cubic HgAl2Se4 (Fd-3m) was studied in r²SCAN, where its phonon contribution to the entropy (T = 50 K) equals 32.9 J/(mol K), its phonon contribution to the entropy (T = 100 K) equals 89.6 J/(mol K), its phonon contribution to the entropy (T = 200 K) equals 181.3 J/(mol K), its phonon contribution to the entropy (T = 298 K) equals 244.3 J/(mol K), its phonon contribution to the entropy (T = 600 K) equals 361.9 J/(mol K) and its phonon contribution to the entropy (T = 1000 K) equals 450.1 J/(mol K).
Within r²SCAN, rhombohedral Mg2AgZn16 (R3m) is found to have an E_hull of 40 meV atom⁻¹, a cohesive energy of the solid of 1.60 eV/atom, a density of states at the Fermi energy of 0.26 per eV per atom, a bare Sommerfeld coefficient of 11.4 mJ/(mol K²) and a volumetric mass density of 6.84 g/cm3.
Within r²SCAN, tetragonal MgHf2Pt9 (P4/mmm) is found to have an E_hull of 0.0 meV atom⁻¹, a cohesive energy of the solid of 6.47 eV/atom, a density of states at the Fermi energy of 0.54 per eV per atom, a bare Sommerfeld coefficient of 15.1 mJ/(mol K²), a volumetric mass density of 18.76 g/cm3 and a formation energy with SOC of -0.975 eV/atom.
tetragonal MnIr5Zn2B2 (P4/mbm) was studied in r²SCAN, where its E_hull equals 73 meV atom⁻¹, its cohesive energy of the solid equals 5.69 eV/atom, its density of states at the Fermi energy equals 0.28 per eV per atom, its bare Sommerfeld coefficient equals 6.7 mJ/(mol K²), its volumetric mass density equals 15.33 g/cm3 and its formation energy with SOC equals -0.254 eV/atom.
orthorhombic La4SeS3 (Cmmm) was studied in r²SCAN+rVV10, where its E_hull equals 4 meV atom⁻¹, its cohesive energy of the solid equals 6.02 eV/atom, its density of states at the Fermi energy equals 0.54 per eV per atom, its bare Sommerfeld coefficient equals 10.16 mJ/(mol K²) and its volumetric mass density equals 5.84 g/cm3.
orthorhombic Ta6Nb5W (Immm) was studied in r²SCAN, where its E_hull equals 14 meV atom⁻¹, its cohesive energy of the solid equals 7.33 eV/atom, its density of states at the Fermi energy equals 1.22 per eV per atom, its bare Sommerfeld coefficient equals 34.6 mJ/(mol K²), its volumetric mass density equals 13.47 g/cm3 and its formation energy with SOC equals -0.012 eV/atom.
orthorhombic Ti3Sb (Cmcm) was studied in r²SCAN, where its E_hull equals 20 meV atom⁻¹, its cohesive energy of the solid equals 4.57 eV/atom, its density of states at the Fermi energy equals 0.65 per eV per atom, its bare Sommerfeld coefficient equals 6.08 mJ/(mol K²), its volumetric mass density equals 6.21 g/cm3 and its formation energy with SOC equals -0.422 eV/atom.
Within r²SCAN, trigonal Rb2ZrF6 (P-3m1) is found to have a Cv (T = 50 K) of 80.1 J/(mol K), a Cv (T = 100 K) of 133.2 J/(mol K), a Cv (T = 200 K) of 179.1 J/(mol K), a Cv (T = 298 K) of 198.9 J/(mol K), a Cv (T = 600 K) of 216.9 J/(mol K) and a Cv (T = 1000 K) of 221.4 J/(mol K).
Within r²SCAN, Ba2GeSi3O10 (P21) is found to have a Cv (T = 50 K) of 62 J/(mol K), a Cv (T = 100 K) of 130 J/(mol K), a Cv (T = 200 K) of 219 J/(mol K), a Cv (T = 298 K) of 274 J/(mol K), a Cv (T = 600 K) of 350 J/(mol K) and a Cv (T = 1000 K) of 379 J/(mol K).
Within r²SCAN, hexagonal MgMn6Si6 (P6/mmm) is found to have an E_hull of 75 meV atom⁻¹, a cohesive energy of the solid of 4.03 eV/atom, a density of states at the Fermi energy of 0.44 per eV per atom, a bare Sommerfeld coefficient of 13.4 mJ/(mol K²) and a volumetric mass density of 5.11 g/cm3.
Within r²SCAN, monoclinic YMg3Ag (P2_1/m) is found to have an E_hull of 42 meV atom⁻¹, a cohesive energy of the solid of 2.57 eV/atom, a density of states at the Fermi energy of 0.51 per eV per atom, a bare Sommerfeld coefficient of 6.05 mJ/(mol K²) and a volumetric mass density of 3.83 g/cm3.
GaC3N5 (Pmmn) was studied in PET-MAD, harmonic, at constant volume, on a structure that the potential relaxed and DFT didn't, where its lattice specific heat Cv at 298 K (harmonic phonons, ML potential) equals 108.0 J/(mol K).